Calculated properties

r2SCAN+rVV10 gives Li2CaSiO4 (lithium calcium silicate) in I-42m a cell volume of 161.8 Å³, a number of formula units Z of 2 and a volume per atom of 10.11 Å³.

AM05 predicts that zinc-blende ZnSe in F-43m has a cell volume of 180.7 Å³ and a number of atoms in the cell of 8.

r2SCAN gives Ag2MgSiSe3S in P1 a cell volume (Z = 1) of 193.4 Å³.

GAM predicts that KBe4As3 in P4/mmm has a cell volume of 141.9 Å³ and a number of formula units Z of 1.